DFT results

Sr₇H₁₂At₂ [P6̄, #174] by DFT-HSE06 -> calculated min. direct gap 4.50 eV, calculated band gap in the presence of spin-orbit coupling 3.68 eV, calculated min. direct gap (incl. SOC) 4.15 eV
calcium manganese arsenide Ca₂MnAs₂ [Ibam, #72] by DFT-HSE06 -> calculated min. direct gap 1.94 eV